When holes in Ba2ZrTiO6 (space group Fm-3m) is calculated with HSE06 + spin-orbit coupling, the Seebeck coefficient at 900 K (doping 1e+18 per cm³) is 850 μV/K, the Seebeck coefficient at 900 K (doping 1e+19 per cm³) is 651 μV/K, the Seebeck coefficient at 900 K (doping 1e+20 per cm³) is 453 μV/K and the Seebeck coefficient at 900 K (doping 1e+21 per cm³) is 255 μV/K.